Calculated properties

Calculations on rorisite (CaClF) in P4/nmm with TDDFT on the F centre (PBE0, in an embedded cluster) yield a mean F-band absorption energy E_abs from time-dependent DFT of 2.98 eV, a TD-DFT energy of the lowest component of the F-centre absorption band of 2.81 eV and a TD-DFT splitting of the F-centre absorption band of 0.53 eV.

With TDDFT on the F centre (PBE0, in an embedded cluster), we obtain for antiperovskite trisodium oxybromide a mean F-band absorption energy E_abs from time-dependent DFT of 2.55 eV, a TD-DFT energy of the lowest component of the F-centre absorption band of 2.55 eV and a TD-DFT splitting of the F-centre absorption band of 0.00 eV.